DFT results

1. chalcopyrite beryllium silicon nitride, vanadium dopant on a Be site, under the most favorable growth conditions for the defect: r2SCAN with HSE06 band edges E_f(q = +3, E_F = E_VBM) -3.10 eV, E_f(q = +2, E_F = E_VBM) -2.36 eV, E_f(q = 0, E_F = E_VBM) 3.50 eV, E_f(q = -1, E_F = E_VBM) 8.38 eV, E_f(q = -2, E_F = E_VBM) 13.97 eV